Q: What does DFT-r2SCAN give for BrCa2Cl5Li2 (P1)?
A: The volume of the conventional unit cell (10 atoms) is 242.2 Å³.

Q: What does DFT-r2SCAN give for NbNi4Pb (P4/nmm)?
A: The volume of the conventional unit cell (12 atoms) is 183.4 Å³ and the volume per atom is 15.28 Å³.